Calculations on Mn₂Ga₂Sn (space group C2/m) with r2SCAN meta-GGA yield a G-modulus of 31.5 GPa, a Young modulus of 81.1 GPa, a Poisson's ratio (μ) of 0.29, a density of 6.84 g/cm³, a bulk modulus of 62.7 GPa and a universal anisotropic index of 3.8.
With r2SCAN meta-GGA, we obtain for Ba₃Pt₂ScO₉ (space group P3̄m1) a bare plasma frequency ωpl of 1.20 eV, a square root of the mean-square Fermi velocity of 1.12 ×10⁵ m/s, an electrical resistivity times electron MFP of 41.3 ×10⁻¹⁶ Ω m², a minimum unscreened plasma frequency of 1.16 eV, a plasma frequency along the direction where it is highest of 1.26 eV and a product of bulk resistivity and mean free path (ρ0λ) along the optimal axis of 36.1 ×10⁻¹⁶ Ω m².